Calculated properties

Within r2SCAN+rVV10, monoclinic Sn2GeAs4 (space group C2/m) is found to have a cell volume V of 772.5 Å³ and a number of atoms in the cell of 28.

Within SG4, Cu3O (space group P6322) is found to have a unit cell volume of 88.35 Å³ and a number of formula units Z of 2.